{"compound": "Sc4CuC2Bi", "space_group": "P-6m2", "method": "DFT (r2SCAN)", "permittivity at 633 nm (ε1)": 7.3, "permittivity at 633 nm (ε2)": 15}
{"compound": "Ta2S", "space_group": "P4/nmm", "method": "r2SCAN+rVV10", "permittivity at 633 nm (ε1)": -4.3, "permittivity at 633 nm (ε2)": 18}
{"compound": "YScNi4", "space_group": "F-43m", "method": "DFT (r2SCAN)", "permittivity at 633 nm (ε1)": -16, "permittivity at 633 nm (ε2)": 24}
{"compound": "Sr2NiPtN", "space_group": "P4/mmm", "method": "DFT (r2SCAN)", "permittivity at 633 nm (ε1)": 6.3, "permittivity at 633 nm (ε2)": 11}
{"compound": "SrGaAl", "space_group": "P4/nmm", "method": "DFT (r2SCAN)", "permittivity at 633 nm (ε1)": 13, "permittivity at 633 nm (ε2)": 31}
{"compound": "Ta3NiRu2", "space_group": "Cmmm", "method": "DFT (r2SCAN)", "permittivity at 633 nm (ε1)": 6.7, "permittivity at 633 nm (ε2)": 24}
{"compound": "Sc5S6", "space_group": "C2/m", "method": "DFT (r2SCAN)", "permittivity at 633 nm (ε1)": -0.03, "permittivity at 633 nm (ε2)": 1.4}
{"compound": "Ca5YbO6", "space_group": "C2/m", "method": "DFT (r2SCAN)", "permittivity at 633 nm (ε1)": 3.2, "permittivity at 633 nm (ε2)": 0.96}
{"compound": "Hf2Pt9Bi", "space_group": "P4/mmm", "method": "DFT (r2SCAN)", "permittivity at 633 nm (ε1)": 16, "permittivity at 633 nm (ε2)": 34}
{"compound": "IrZn6", "space_group": "Fm-3m", "method": "DFT (r2SCAN)", "permittivity at 633 nm (ε1)": 3.9, "permittivity at 633 nm (ε2)": 11}
{"compound": "Sr2Au2SbAs", "space_group": "P-6m2", "method": "r2SCAN+rVV10", "permittivity at 633 nm (ε1)": 20, "permittivity at 633 nm (ε2)": 16}
{"compound": "Y3ScP4", "space_group": "Cmmm", "method": "DFT (r2SCAN)", "permittivity at 633 nm (ε1)": 8.2, "permittivity at 633 nm (ε2)": 11}
{"compound": "Y4AuC2S", "space_group": "P-6m2", "method": "DFT (r2SCAN)", "permittivity at 633 nm (ε1)": 13, "permittivity at 633 nm (ε2)": 11}
{"compound": "YSc2Mg6", "space_group": "P6/mmm", "method": "DFT (r2SCAN)", "permittivity at 633 nm (ε1)": -11, "permittivity at 633 nm (ε2)": 14}
{"compound": "Y2PtSi3", "space_group": "P6/mmm", "method": "DFT (r2SCAN)", "permittivity at 633 nm (ε1)": 10, "permittivity at 633 nm (ε2)": 24}
{"compound": "LiZrP", "space_group": "I4/mmm", "method": "DFT (r2SCAN)", "permittivity at 633 nm (ε1)": 0.10, "permittivity at 633 nm (ε2)": 13}
{"compound": "AuSn3Te4", "space_group": "R3m", "method": "r2SCAN+rVV10", "permittivity at 633 nm (ε1)": 12, "permittivity at 633 nm (ε2)": 39}
{"compound": "Ti4ZnGeC2", "space_group": "P-6m2", "method": "DFT (r2SCAN)", "permittivity at 633 nm (ε1)": -2.1, "permittivity at 633 nm (ε2)": 19}
{"compound": "MgNi6Ge6", "space_group": "P6/mmm", "method": "DFT (r2SCAN)", "permittivity at 633 nm (ε1)": -0.96, "permittivity at 633 nm (ε2)": 21}
{"compound": "VCoGa", "space_group": "P63/mmc", "method": "DFT (r2SCAN)", "permittivity at 633 nm (ε1)": -11, "permittivity at 633 nm (ε2)": 22}
{"compound": "CaPdP", "space_group": "I41md", "method": "DFT (r2SCAN)", "permittivity at 633 nm (ε1)": 0.40, "permittivity at 633 nm (ε2)": 16}
{"compound": "SrAgAu4", "space_group": "F-43m", "method": "DFT (r2SCAN)", "permittivity at 633 nm (ε1)": -9.3, "permittivity at 633 nm (ε2)": 11}
{"compound": "Ca2Pt5P2", "space_group": "P4/mmm", "method": "DFT (r2SCAN)", "permittivity at 633 nm (ε1)": -7.6, "permittivity at 633 nm (ε2)": 30}
{"compound": "YZrNbN3", "space_group": "P21/m", "method": "DFT (r2SCAN)", "permittivity at 633 nm (ε1)": 4.8, "permittivity at 633 nm (ε2)": 8.3}